r2SCAN+rVV10 gives Sb2PoTe2 (R-3m) a cell volume V (hexagonal axes) of 503.0 Å³ and a number of formula units Z of 3.

GFN1-xTB (tight binding) predicts that W3MoSe12 (P4) has a cell volume V of 419.6 Å³, a number of formula units Z of 1 and a volume per atom of 26.23 Å³.

DFT-PBEsol gives CuZnS2 (C2/m) a cell volume V (8 atoms) of 129.1 Å³.

DFT-PBEsol predicts that ilmenite cadmium metastannate has a cell volume V (hexagonal axes) of 387.7 Å³ and a number of formula units Z of 6.

DFT (r2SCAN) gives SrAl2HfO6 (I-42m) a cell volume V of 202.1 Å³ and a number of formula units Z of 2.

DFT (r2SCAN) predicts that bct silicon (I4/mmm) has a cell volume V of 170.2 Å³ and a number of atoms in the cell of 8.

DFT (r2SCAN) predicts that Ag4MnCoAl2S8 (C2) has a cell volume V (Z = 2) of 672.8 Å³ and a volume per atom of 21.02 Å³.

r2SCAN+U predicts that ZrTiO3 (Pbca) has a cell volume V of 960.0 Å³, a number of atoms in the cell of 80 and a volume per atom of 12.00 Å³.

DFT (r2SCAN) predicts that InGa5P4As2 (P3m1) has a cell volume V (12 atoms) of 263.3 Å³.

PBE+D3(BJ) predicts that InGa3Te4 (P3m1) has a cell volume V of 248.3 Å³, a number of formula units Z of 1 and a volume per atom of 31.03 Å³.

DFT-PBEsol predicts that MnAlSn (P4/nmm) has a cell volume V (Z = 2) of 101.0 Å³.

PET-MAD-S 1.6 (machine-learned potential) predicts that Ni2AuCuIn8 (P422) has a cell volume V of 234.4 Å³ and a number of atoms in the cell of 12.